DFT results

| formula | space group | system | theory | remark | result |
|---|---|---|---|---|---|
| 1T-platinum(IV) selenide | P-3m1 | - | r²SCAN+rVV10 | - | Pt RMS displacement per axis at 0 K 0.029 Å; Se RMS displacement per axis at 0 K 0.038 Å |
| Au1 Br3 I2 Rb6 | C2/m | - | r²SCAN+rVV10 | - | hole eff. mass (b direction) 1.9 mₑ |
| TiBi2 | Fddd | (100) surface, 8.6 Å film | GGA-PBEsol | - | work function 4.15 eV |
| Ba3Pd4Sb4 | Pmmm | - | r²SCAN+rVV10 | - | maximum ρλ over the transport axes 33.3 ×10⁻¹⁶ Ω m² |
| B2 H4 Li2 O8 | P2_1/c | - | r²SCAN+rVV10 | - | vib. free energy (50 K) 156 meV atom⁻¹; vib. free energy (100 K) 156 meV atom⁻¹; vib. free energy (200 K) 151 meV atom⁻¹; vib. free energy (298 K) 143 meV atom⁻¹; vib. free energy (600 K) 91 meV atom⁻¹; vib. free energy (1000 K) -21 meV atom⁻¹ |
| Cs1 I3 Li2 | Cmcm | - | r²SCAN | - | modulus of elasticity in shear 7 GPa; modulus of elasticity in tension 18 GPa |
| C1 Ge2 Si6 Sn3 | C2 | - | HISS+SOC | - | V/N 21.2 Å³ per atom |
| non-crystalline Nb2O5-doped HfO2 (14.3 mol% Nb2O5) | - | - | r²SCAN+rVV10 | a learned potential made the glass; this method failed its lab check; its conductivities tend to be low | κAF(300 K) 0.838 W m⁻¹ K⁻¹; 300 K thermal diffusivity 0.332 mm²/s |